Simulation summary

[r2SCAN+rVV10] tetragonal SnLa2Te4 in I-42d: theoretical density = 6.66 g/cm3, energy above the lowest-energy combination of other phases = 52 meV atom⁻¹, E_coh = 4.51 eV/atom
[r2SCAN] tetragonal manganese(II) telluride in P4/nmm: theoretical density = 4.93 g/cm3, energy above the lowest-energy combination of other phases = -171 meV atom⁻¹, E_coh = 3.36 eV/atom; vs experimental value: MnTe (P63/mmc): cohesive energy = 585 kJ/mol (heats of formation); MnTe (hexagonal, P63/mmc): density = 6.2 g/cm³
[PBEsol] YCdPb in F-43m: theoretical density = 8.113 g/cm3, ⟨dNN⟩ = 3.006 Å, cell length a = 6.942 Å, average nearest-neighbor distance at the 8-coordinate Cd site = 3.006 Å
[r2SCAN] tetragonal Ir2RbSb2 in I4/mmm: theoretical density = 8.92 g/cm3, energy above the lowest-energy combination of other phases = -7 meV atom⁻¹, E_coh = 4.39 eV/atom, DOS at the Fermi level = 0.30 per eV per atom
[PBE] rhombohedral rubidium hexafluorophosphate in R-3: theoretical density = 2.86 g/cm3, energy above the lowest-energy combination of other phases = -184 meV atom⁻¹, E_coh = 4.19 eV/atom
[r2SCAN] orthorhombic Na2ClO4F in Ima2: theoretical density = 2.42 g/cm3, energy above the lowest-energy combination of other phases = 93 meV atom⁻¹, E_coh = 3.14 eV/atom
[r2SCAN] Ba2LaUO6 in P21/c: theoretical density = 7.05 g/cm3, energy above the lowest-energy combination of other phases = -72 meV atom⁻¹, E_coh = 6.55 eV/atom
[r2SCAN] hexagonal Zn2CuCa2P3 in P63/mmc: theoretical density = 4.07 g/cm3, energy above the lowest-energy combination of other phases = -1 meV atom⁻¹, E_coh = 3.55 eV/atom
[r2SCAN+U] orthorhombic Mn2LiCl6 in Fdd2: theoretical density = 2.62 g/cm3
[r2SCAN] orthorhombic MnAcO3 in Imma: theoretical density = 8.77 g/cm3, E_coh = 6.08 eV/atom, DOS at the Fermi level = 0.108 per eV per atom
[r2SCAN] cubic NpBa2LiO6 in Fm-3m: theoretical density = 6.96 g/cm3, energy above the lowest-energy combination of other phases = -18 meV atom⁻¹, E_coh = 5.65 eV/atom
[r2SCAN+rVV10] cubic platinum diarsenide in Pa-3: theoretical density = 10.66 g/cm3, energy above the lowest-energy combination of other phases = -352 meV atom⁻¹, E_coh = 4.68 eV/atom; vs experimental value: density = 10.5 g/cm³ (sperrylite)
[r2SCAN+rVV10] monoclinic InTl3Br6 in P21/c: theoretical density = 6.03 g/cm3, energy above the lowest-energy combination of other phases = 22 meV atom⁻¹, E_coh = 2.83 eV/atom
[PBE] hexagonal GaPd2 in P-62m: theoretical density = 10.35 g/cm3, E_coh = 3.93 eV/atom, DOS at the Fermi level = 0.47 per eV per atom
[PBE] Tm4Nb2O11 in P-1: theoretical density = 7.93 g/cm3
[r2SCAN] monoclinic PdCuBa2O4 in C2/m: theoretical density = 6.24 g/cm3, E_coh = 4.74 eV/atom